Ta3Te2 (tantalum telluride) (I4/mmm) | linear response in r²SCAN | λ 0.54
HoYRu2B4 (Pmc21) | linear response in r²SCAN | λ 1.15
La-Y-Mg compound LaY2Mg (R-3m), spin-orbit: if heavy | linear response in r²SCAN | λ 0.71